Calculated properties

According to r2SCAN, V4AuGaN2 (P-6m2) has a colour parameter L* of 81, a CIELAB a* of -3, a CIE b* of 7 and a CIELAB chroma C* of 7.

At the r2SCAN level, PuNi3-type YNi3 shows a colour parameter L* of 83, a CIELAB a* of 0.00, a CIE b* of 3 and a CIELAB chroma C* of 3.